First-principles data

MACE-MPA-0 (machine-learned potential) gives Ga4AlP4As [Imm2] (-0.8% biaxial strain in the (010) plane) an energy relative to the unstrained structure of 1.374 meV per atom and a mean in-plane stress (negative in compression) of -1.294 GPa.
r2SCAN gives La2InO2 [I4/mmm, #139] (+1.6% biaxial strain in the (001) plane, other dimensions held) an energy relative to the unstrained structure of 5.335 meV per atom and a mean in-plane stress (negative in compression) of 2.040 GPa.
SevenNet-l3i5 (machine-learned potential) predicts that PbBiO2F [P21/m, #11] (+1.5% uniaxial strain along [001]) has an energy relative to the unstrained structure of 0.426 meV per atom and a uniaxial stress (+ tensile, − compressive) of 0.432 GPa.
SevenNet-l3i5 (machine-learned potential) predicts that CuVO3 [Im-3, #204] (-2% biaxial strain in the (001) plane) has an energy relative to the unstrained structure of 5.009 meV per atom and a mean in-plane stress (negative in compression) of -5.664 GPa.
r2SCAN predicts that In3Ga4P3Sb4 [R3m] (+2.25% uniaxial strain along [0001]) has an energy relative to the unstrained structure of 4.698 meV per atom and a uniaxial stress (+ tensile, − compressive) of 2.443 GPa.
PET-OMat-S+D3(BJ) (machine-learned potential) predicts that ordered Mg0.5Zn0.5O [P-6m2, #187] (+2% biaxial strain in the (10-10) plane) has an energy relative to the unstrained structure of 4.500 meV per atom and a mean in-plane stress (negative in compression) of 3.142 GPa.
r2SCAN gives InGa4P3Sb2 [R3m] (+3% biaxial strain in the (0001) plane, other dimensions held) an energy relative to the unstrained structure of 20.76 meV per atom and a mean in-plane stress (negative in compression) of 4.183 GPa.
PET-MAD-S 1.6 (machine-learned potential) predicts that MgZn3S4 [P-43m] (-4.5% biaxial strain in the (001) plane) has an energy relative to the unstrained structure of 21.91 meV per atom and a mean in-plane stress (negative in compression) of -4.080 GPa.
r²SCAN+D3(BJ) predicts that Cd3SnSe4 [I-42m, #121] (+1% uniaxial strain along [100]) has an energy relative to the unstrained structure of 0.145 meV per atom and a uniaxial stress (+ tensile, − compressive) of 0.155 GPa.
PBEsol predicts that wolframite-type gallium tantalate (+2.4% biaxial strain in the (001) plane) has an energy relative to the unstrained structure of 12.83 meV per atom and a mean in-plane stress (negative in compression) of 7.724 GPa.
PBEsol predicts that Ba2Bi2O7 [C2/m] (-3.6% biaxial strain in the (010) plane) has an energy relative to the unstrained structure of 11.02 meV per atom and a mean in-plane stress (negative in compression) of -2.233 GPa.
PET-OMAD-S (machine-learned potential) predicts that TiRuAl [Amm2, #38] (-1.5% uniaxial strain along [001]) has an energy relative to the unstrained structure of 2.160 meV per atom and a uniaxial stress (+ tensile, − compressive) of -3.074 GPa.